First-principles data

## ZrV₅CN₅ (P3m1)
GFN1-xTB (tight binding) results
remark: doubtful: it relaxed to a cell whose proportions differ from the given one's by over 8%
cell volume (Z = 1): 109.2 Å³

## cubic perovskite SrNbO₃ (Pm3̄m)
GGA-PBE results
cell volume (Z = 1): 67.05 Å³